Simulation summary

Formula & Symmetry & System & Theory & Remark & Result \\
\hline
Er₆Cu₁₆Al₇ intermetallic & #225 & - & DFT-r2SCAN & - & resistivity rise at 300 K 0.36 % per K; resistivity at 77 K 9.8 μΩ cm; resistivity of 8nm wire along best of three axes at 300 K 94 μΩ cm; current weighted mean free path at 300 K 5.6 nm; Drude lifetime at 300 K 15 fs; electronic thermal conductivity by Wiedemann Franz at 300 K 13 W/(m K) \\
Y2Zr3Ni4 & P21/c & - & DFT-r2SCAN & - & field gradient Vzz (Y) 5.76 ×10²¹ V/m²; field gradient's asymmetry (Y) 0.29 \\
lithium terbium selenide (LiTbSe₂) & #166 & - & DFT-r2SCAN & - & rms displacement along one axis at 298 K (Li) 0.205 Å; rms displacement along one axis at 298 K (Tb) 0.095 Å; rms displacement along one axis at 298 K (Se) 0.095 Å \\
zirconium palladium sulfide (Zr₃PdS) & #63 & - & DFT-r2SCAN & - & formation energy -1.03 eV per atom \\
Zr4VWN6 & C2/m & - & DFT-HSE06 & not the ground state & computed band gap 0.00 eV \\
P63/mmc YCuO2(11-20) on F-43m GaN(111)A & - & - & r2SCAN+rVV10 & - & work of separation 2.47 J/m²; shortest distance across 1.88 Å; interface dipole 0.245 eV \\
lanthanum platinum germanide (LaPt₃Ge) & #107 & - & DFT-r2SCAN & metallic, and in good metals electrons carry most of the heat & bulk over shear modulus 2.98; longitudinal sound speed 4.05 km/s; transverse sound speed 1.95 km/s; mean sound speed 2.20 km/s; Debye temperature 244 K; minimum lattice thermal conductivity 0.62 W/(m K) \\
Fe2Pd9In & P4/mmm & - & DFT-r2SCAN & - & net magnetic moment 0.74 μB per atom \\
FeWB amorphous alloy (atomic ratio Fe:W:B = 75:5:20) & - & - & DFT-r2SCAN & a learned potential made the glass & harmonic heat capacity (500 K) 0.441 J/(g K); harmonic heat capacity (600 K) 0.449 J/(g K) \\
Ta4Ru5 & I4/mmm & - & DFT-PBEsol & - & formation energy -0.24 eV per atom \\
Ba3Ag2In9 & Immm & - & DFT-r2SCAN & - & electrons per atom (filled shells, Ba 5p) 5.9; band centre from the Fermi level (filled shells, Ba 5p) -13.83 eV; electrons per atom (filled shells, Ag 4d) 9.8; band centre from the Fermi level (filled shells, Ag 4d) -4.85 eV; electrons per atom (filled shells, In 5s) 1.2; band centre from the Fermi level (filled shells, In 5s) -5.55 eV \\
LaTcO₄Cl & #12 & - & DFT-r2SCAN & - & quadrupole coupling size (Tc) 42.9 MHz; highest NQR line (Tc) 7.03 MHz; field gradient Vzz (Cl) 2.44 ×10²¹ V/m²; field gradient's asymmetry (Cl) 0.11; quadrupole coupling size (Cl) 4.82 MHz; highest NQR line (Cl) 2.41 MHz \\
magnesium mercury oxide (MgHgO₂) & #15 & missing Hg atom (v_Hg), atomic chemical potentials pinned by the products of host decomposition & r2SCAN with HSE06 band edges & The perfect crystal gains by a distortion that a defect or a carrier set off in another calculation, so it is probably unstable at 0 K, and these numbers are for the undistorted form & formation energy with Fermi level at valence band top (charge +2) 0.69 eV; formation energy with Fermi level at valence band top (charge +1) 0.67 eV; formation energy with Fermi level at valence band top (charge -1) 2.95 eV; formation energy with Fermi level at valence band top (charge -2) 4.55 eV \\
Hf₂W₂CN₂ & #44 & - & DFT-PBEsol & - & elastic Debye temperature 449.2 K \\
CuNi2Ge4O12 & P-1 & - & r2SCAN+U & - & field gradient Vzz (Cu) -13.2 ×10²¹ V/m²; field gradient's asymmetry (Cu) 0.08; quadrupole coupling size (Cu) 70.3 MHz; highest NQR line (Cu) 35.2 MHz; field gradient Vzz (Ni) 0.94 ×10²¹ V/m²; field gradient's asymmetry (Ni) 0.88 \\
Ba4Hf3O8(O2)2 & C2/c & - & r2SCAN+rVV10 & - & volume 14.9 Å³ per atom \\
C₁₄H₁₇N₃O₅ & #2 & - & r2SCAN+rVV10 shifted to the HSE06 gap & - & onset of direct absorption at 1 per μm 3.93 eV; computed onset above band gap 0.08 eV; onset of direct absorption at 10 per μm 4.29 eV; direct absorption at 589 nm 0.00 per μm; efficiency of an ideal solar cell 0.5 μm thick by direct absorption 0.1 % \\
YbNiAl intermetallic & #189 & - & DFT-r2SCAN & - & interband ε2 (0.5 eV) 92; interband ε2 (0.75 eV) 67; interband ε2 (1 eV) 44; interband ε2 (1.25 eV) 29; interband ε2 (1.5 eV) 22; interband ε2 (2 eV) 17 \\
copper zinc molybdenum oxide (CuZnMo₂O₈) & #1 & - & DFT-r2SCAN & - & bulk modulus 68 GPa \\
CsTi₃O(PO₄)(P₂O₇)₂ & #8 & - & DFT-HSE06 & - & computed least direct gap 4.66 eV; computed band gap with spin-orbit coupling 4.63 eV \\
Fe₂I₅Br & #1 & - & r2SCAN+U+rVV10 & - & mean electron effective mass 4.60 electron masses \\
Y3BiSb2 & Immm & - & r2SCAN+rVV10 & - & elastic constant (C44) 27.0 GPa; elastic constant (C55) 68.4 GPa; elastic constant (C66) 27.1 GPa \\
Pa-3 RuTe2(110) on F-43m GaP(110) & - & - & r2SCAN+rVV10 & - & work of separation 1.14 J/m²; shortest distance across 2.47 Å; interface dipole -0.465 eV \\
VPd₆Sn intermetallic & #123 & - & DFT-r2SCAN & - & elastic constant (C11) 245 GPa; elastic constant (C12) 138 GPa; elastic constant (C13) 140 GPa; elastic constant (C33) 240 GPa; elastic constant (C44) 84.5 GPa; elastic constant (C66) 86.3 GPa \\